At the r2SCAN+rVV10 level, a random mixed crystal of Hf0.889Zr0.111Se2 (P-3m1) shows a mean nearest-neighbour Hf–Se distance of 2.67 angstrom and a mean nearest-neighbour Zr–Se distance of 2.69 angstrom.
According to r2SCAN+rVV10, Fm-3m Au(100) deposited on Amm2 BaTiO3(100) (remark: this method failed a lab check: work of separation) has an ideal work of separation of 0.992 J/m2.
According to PBEsol+DMFT at 600 K with a fixed double counting, ordered Hf0.75Ti0.25N (Cmmm) (double counting: fixed, bands: pbesol, kelvin: 600) has a share of the density of states projected onto magnetic ions at the poorer gap edge in dynamical mean-field theory (0 if there is no gap or a wide band sets it) of 0.00 %.
According to HSE06, Fe on Mg's site in MgZn2N2 (P-3m1) has a (1+/0) defect level above the top of the valence band of 0.70 eV and a (1+/0) defect level below the bottom of the conduction band of 0.75 eV.